Simulation summary

MgB₃F₁₂ (P6₃/m, No. 176); r2SCAN+rVV10; B_0: 25 GPa
RhNi₂Hf (P4/mmm, No. 123); r2SCAN; B_0: 207 GPa
SbAs₃ (R3m, No. 160); r2SCAN+rVV10; B_0: 44 GPa
MgY₃La (C2/m, No. 12); r2SCAN; B_0: 37 GPa
Cu₃PdSc₄ (P4/mmm, No. 123); r2SCAN; B_0: 101 GPa
AlRu₃Sc₂ (Cmmm, No. 65); r2SCAN; B_0: 169 GPa
C12H16I3KMnO15 (P1); r2SCAN+U+rVV10; B_0: 22 GPa
Ga4B3N7 (R3m); r2SCAN; B_0: 240 GPa
BaCu2SnSe3S (P1); r2SCAN+rVV10; B_0: 38 GPa
Al₂RhRu₂Nb (P4mm, No. 99); MACE-MPA-0 (machine-learned potential); B_0: 211 GPa
AlFeU (P6̄2m, No. 189); PET-OMat-S (machine-learned potential); B_0: 130 GPa
Zr₂Hf₂C₃ (C2/m, No. 12); r2SCAN; B_0: 184 GPa
PbCuSeF (P4/nmm, No. 129); r2SCAN; B_0: 71 GPa
Al₃O₃N (Pnma, No. 62); r2SCAN; B_0: 235 GPa
InMn₈Zr₃ (P3m1, No. 156); r2SCAN; B_0: 77 GPa
Al₃Ti₄Y₂N₃ (C2/c, No. 15); r2SCAN; B_0: 139 GPa
CdAg₂Br₄ (Cmmm, No. 65); r2SCAN+rVV10; B_0: 34 GPa
Ti₄Lu₂Ba₆O₁₇ (P6₃/mmc, No. 194); r2SCAN+U; B_0: 116 GPa
PdSc₅Ge₄ (P4/mmm, No. 123); HSE06; B_0: 90 GPa
La2Ni4As3P (P-4m2); r2SCAN; B_0: 126 GPa
Ga₃Y₃Si (Imm2, No. 44); r2SCAN; B_0: 80 GPa
Pd4Pt4Al (I4/mmm); r2SCAN; B_0: 224 GPa
KSn₂As₃O₁₂ (R3̄c, No. 167); r2SCAN; B_0: 100 GPa
Cu₃Ni (Pmmm, No. 47); r2SCAN; B_0: 180 GPa
Zn₃Ag₂Sc (P6/mmm, No. 191); HSE06; B_0: 90 GPa
CdCaK₂Sb₂ (Pmc2₁, No. 26); r2SCAN+rVV10; B_0: 28 GPa
Ga₄CoSc (Cmcm, No. 63); r2SCAN; B_0: 106 GPa
LiSr3IrO6 (C2/c); r2SCAN; B_0: 106 GPa
Sc₂CdO (R3m, No. 160); PBEsol; B_0: 99 GPa
Bi₅O₇(NO₃) (pentabismuth heptaoxide nitrate) (P2₁/c, No. 14); r2SCAN; B_0: 35 GPa
ScRuGa3 (Pm-3m); r2SCAN; B_0: 131 GPa
MoW₄Nb (C2/m, No. 12); r2SCAN; B_0: 287 GPa